Computed values

orthorhombic CrRu [Cmmm, no. 65] | r²SCAN | modulus of the ruthenium nuclear quadrupole coupling e²Qq/h 23.9 MHz | Ru NQR frequency ν_NQR (highest line) 7.10 MHz